DFT results

* ScNb3Zr2 (P-62m): r²SCAN conventional cell volume 124.0 Å³, number of formula units Z 1
* Co2Mo (#194): GGA-PBEsol unit cell volume 139.4 Å³, number of atoms in the cell 12
* NiPtHf2Si4 (#6): AM05 unit cell volume 115.7 Å³, number of formula units Z 1
* AlGa2In2As5 (#119): HISS volume of the unit cell 490.8 Å³, number of formula units Z 2
* TaBa2SbO6 (#225): r2SCAN+rVV10 unit cell volume (Z = 4) 612.0 Å³
* Ag3As11 (#8): PET-OMat-S (machine-learned potential) cell volume 722.9 Å³, number of formula units Z 2, volume per atom 25.82 Å³
* AuPdO2 (#12): r²SCAN cell volume V (Z = 4) 221.9 Å³, volume per atom 13.87 Å³
* AlIn3P4 (#38): r²SCAN unit-cell volume 389.6 Å³, number of formula units Z 2
* Pb3O2I2 (#62): r²SCAN unit cell volume 836.6 Å³, number of atoms in the cell 28, volume per atom 29.88 Å³
* Sc2AsSe (#141): r²SCAN unit-cell volume (16 atoms) 327.2 Å³
* ZnPdIrRuNiY (#8): r²SCAN conventional cell volume 2391 Å³, number of formula units Z 26, volume per atom 15.33 Å³
* AuInS (#67): LDA volume of the conventional unit cell (12 atoms) 315.3 Å³